First-principles data

compound & symmetry & theory & result \\
\hline
BaPd$_4$B & P6/mmm & DFT-r2SCAN & mean Bader charge on barium atoms 1.27 e; mean Bader charge on palladium atoms -0.34 e; mean Bader charge on boron atoms 0.10 e \\
Tl2AtBr & R-3m & r²SCAN+rVV10 & mean Bader charge on thallium atoms 0.60 e; mean Bader charge on astatine atoms -0.52 e; mean Bader charge on bromine atoms -0.67 e \\
Cs3 S6 Sr2 U1 & C2/m & r²SCAN+rVV10 & mean Bader charge on cesium atoms 0.79 e; mean Bader charge on strontium atoms 1.53 e; mean Bader charge on uranium atoms 2.21 e; mean Bader charge on sulfur atoms -1.27 e \\
Ti$_2$FeRh$_9$ & P4/mmm & DFT-r2SCAN & mean Bader charge on titanium atoms 1.57 e; mean Bader charge on iron atoms 0.76 e; mean Bader charge on rhodium atoms -0.43 e \\
SrMg$_2$MnSe$_4$ & Cmcm & DFT-r2SCAN & mean Bader charge on strontium atoms 1.52 e; mean Bader charge on magnesium atoms 1.69 e; mean Bader charge on manganese atoms 1.04 e; mean Bader charge on selenium atoms -1.49 e \\
LiHoO$_2$ & P2$_1$/c & DFT-r2SCAN & mean Bader charge on lithium atoms 0.89 e; mean Bader charge on holmium atoms 2.14 e; mean Bader charge on oxygen atoms -1.51 e \\
La$_2$RhCuZn$_4$ & Amm2 & DFT-r2SCAN & mean Bader charge on lanthanum atoms 1.36 e; mean Bader charge on rhodium atoms -1.10 e; mean Bader charge on copper atoms -0.63 e; mean Bader charge on zinc atoms -0.25 e \\
ScNi2Ga2 & I4/mmm & DFT-r2SCAN & mean Bader charge on scandium atoms 1.64 e; mean Bader charge on nickel atoms -0.66 e; mean Bader charge on gallium atoms -0.16 e \\
Cu$_5$Zn$_8$ & I-43m & DFT-r2SCAN & mean Bader charge on copper atoms -0.18 e; mean Bader charge on zinc atoms 0.11 e \\
Tl$_2$BaGeBr$_6$ & P2$_1$/c & r²SCAN+rVV10 & mean Bader charge on thallium atoms 0.69 e; mean Bader charge on barium atoms 1.55 e; mean Bader charge on germanium atoms 1.04 e; mean Bader charge on bromine atoms -0.66 e \\
Li$_3$PaTi$_2$Te$_6$ & C2/m & r²SCAN+rVV10 & mean Bader charge on lithium atoms 0.90 e; mean Bader charge on protactinium atoms 1.83 e; mean Bader charge on titanium atoms 1.35 e; mean Bader charge on tellurium atoms -1.20 e \\
C18H16N2O2 & Pnc2 & r²SCAN+rVV10 & mean Bader charge on carbon atoms 0.22 e; mean Bader charge on hydrogen atoms 0.06 e; mean Bader charge on oxygen atoms -1.22 e; mean Bader charge on nitrogen atoms -1.20 e \\
Pb$_2$MgSnCl$_8$ & P2/m & r²SCAN+rVV10 & mean Bader charge on lead atoms 1.35 e; mean Bader charge on magnesium atoms 1.75 e; mean Bader charge on tin atoms 1.38 e; mean Bader charge on chlorine atoms -0.73 e \\
Ti$_2$PdZn$_5$ & I4/mmm & DFT-r2SCAN & mean Bader charge on titanium atoms 0.97 e; mean Bader charge on palladium atoms -0.67 e; mean Bader charge on zinc atoms -0.25 e \\
Li$_2$PbThTe$_4$ & P2/m & r²SCAN+rVV10 & mean Bader charge on lithium atoms 0.91 e; mean Bader charge on lead atoms 0.77 e; mean Bader charge on thorium atoms 2.04 e; mean Bader charge on tellurium atoms -1.16 e \\
ZrRh5As & P4/mmm & DFT-r2SCAN & mean Bader charge on zirconium atoms 1.78 e; mean Bader charge on rhodium atoms -0.37 e; mean Bader charge on arsenic atoms 0.09 e \\
Li3Cu3MnO8 & R-3m & r²SCAN+U & mean Bader charge on lithium atoms 0.91 e; mean Bader charge on copper atoms 1.41 e; mean Bader charge on manganese atoms 1.98 e; mean Bader charge on oxygen atoms -1.11 e \\
NH$_4$AgCl$_3$ & P-4m2 & DFT-r2SCAN & mean Bader charge on silver atoms 0.84 e; mean Bader charge on nitrogen atoms -1.13 e; mean Bader charge on hydrogen atoms 0.50 e; mean Bader charge on chlorine atoms -0.56 e \\
Cs$_3$ReH$_8$ & I-42m & DFT-r2SCAN & mean Bader charge on cesium atoms 0.80 e; mean Bader charge on rhenium atoms 1.02 e; mean Bader charge on hydrogen atoms -0.43 e \\
Ba$_2$Mg$_2$As$_2$O & P6$_3$/mmc & r²SCAN+rVV10 & mean Bader charge on barium atoms 1.36 e; mean Bader charge on magnesium atoms 1.60 e; mean Bader charge on arsenic atoms -2.15 e; mean Bader charge on oxygen atoms -1.62 e \\
CaNb$_2$O$_6$ & C2/m & DFT-r2SCAN & mean Bader charge on calcium atoms 1.67 e; mean Bader charge on niobium atoms 2.82 e; mean Bader charge on oxygen atoms -1.22 e \\
YZnInSe$_3$ & Pnma & r²SCAN+rVV10 & mean Bader charge on yttrium atoms 1.95 e; mean Bader charge on zinc atoms 0.69 e; mean Bader charge on indium atoms 0.69 e; mean Bader charge on selenium atoms -1.11 e \\
KAgTiBr$_6$ & P-31c & r²SCAN+rVV10 & mean Bader charge on potassium atoms 0.85 e; mean Bader charge on silver atoms 0.56 e; mean Bader charge on titanium atoms 1.95 e; mean Bader charge on bromine atoms -0.56 e \\
Pu$_2$ClF$_6$ & Immm & r²SCAN+U & mean Bader charge on plutonium atoms 2.59 e; mean Bader charge on chlorine atoms -0.64 e; mean Bader charge on fluorine atoms -0.76 e \\